- CaMoN<sub>2</sub> (P6<sub>3</sub>/mmc): r2SCAN magnetic moment per formula unit 0.00 μB
- Y<sub>2</sub>MgVO<sub>6</sub> (P2<sub>1</sub>/c): r2SCAN+U total spin moment per formula unit 0.00 μB
- Cs<sub>2</sub>PbO<sub>3</sub> (Cmcm): HSE06 magnetic moment 0.00 μB per formula unit
- TlAgTe<sub>2</sub> (P4/nmm): r2SCAN+rVV10 total spin moment 0.00 μB per formula unit
- V<sub>2</sub>WO<sub>8</sub> (P2<sub>1</sub>2<sub>1</sub>2<sub>1</sub>): r2SCAN+U net moment 0.00 μB/formula unit
- Co<sub>6</sub>BP (C2): PBE total magnetic moment 6.31 μB per formula unit
- MgOsB<sub>2</sub> (Pnma): r2SCAN magnetic moment 0.00 μB/formula unit
- Ac<sub>3</sub>GaN (Pnma): r2SCAN net magnetic moment 0.00 μB/formula unit
- SrAgAs (P-6m2): HSEsol total magnetic moment per formula unit 0.00 μB
- CrCoAs (P-62m): PBE (remark: not the ground state) net moment 3.16 μB/formula unit
- TiCrSn2O8 (Immm): r2SCAN (remark: another spin order may be lower) magnetic moment 2.00 μB/formula unit
- Cs2NaFeI6 (P-3m1): LAK (remark: another spin order may be lower) magnetic moment 4.97 μB per formula unit